DD-r2SCANH with spin-orbit coupling run on Li₂BaP₂O₇ [Cmm2] finished: minimum direct energy gap less the fundamental gap with the dielectric-dependent hybrid DD-r²SCANH = 0.43 eV
DD-r2SCANH with spin-orbit coupling run on zircon-type lutetium phosphate [I4₁/amd] finished: minimum direct energy gap less the fundamental gap with the dielectric-dependent hybrid DD-r²SCANH = 0.00 eV
DD-r2SCANH with spin-orbit coupling run on Ba2MgTeO6 [Fm-3m] finished: minimum direct energy gap less the fundamental gap with the dielectric-dependent hybrid DD-r²SCANH = 0.00 eV
DD-r2SCANH with spin-orbit coupling run on Sr₄N₂HCl [R3̄m] finished: minimum direct energy gap less the fundamental gap with the dielectric-dependent hybrid DD-r²SCANH = 0.00 eV
DD-r2SCANH with spin-orbit coupling run on RbAuS [Cmcm] finished: minimum direct energy gap less the fundamental gap with the dielectric-dependent hybrid DD-r²SCANH = 0.26 eV
DD-r2SCANH with spin-orbit coupling run on LuSbO₄ [P2/c] finished: minimum direct energy gap less the fundamental gap with the dielectric-dependent hybrid DD-r²SCANH = 0.06 eV
DD-r2SCANH with spin-orbit coupling run on Mg3Ga4Se4S5 [P-3m1] finished: minimum direct energy gap less the fundamental gap with the dielectric-dependent hybrid DD-r²SCANH = 0.00 eV
DD-r2SCANH with spin-orbit coupling run on Cs2BrCl5 [R-3m] finished: minimum direct energy gap less the fundamental gap with the dielectric-dependent hybrid DD-r²SCANH = 0.12 eV
DD-r2SCANH with spin-orbit coupling run on NiAs-type BaO [P63/mmc] finished: minimum direct energy gap less the fundamental gap with the dielectric-dependent hybrid DD-r²SCANH = 0.21 eV
DD-r2SCANH with spin-orbit coupling run on Na2HgO2 [I4/mmm] finished: minimum direct energy gap less the fundamental gap with the dielectric-dependent hybrid DD-r²SCANH = 0.13 eV
DD-r2SCANH with spin-orbit coupling run on cadmium dolomite (MgCd(CO₃)₂) finished: minimum direct energy gap less the fundamental gap with the dielectric-dependent hybrid DD-r²SCANH = 0.77 eV
DD-r2SCANH with spin-orbit coupling run on CaSnN₂ [P6₃/mmc] finished: minimum direct energy gap less the fundamental gap with the dielectric-dependent hybrid DD-r²SCANH = 0.00 eV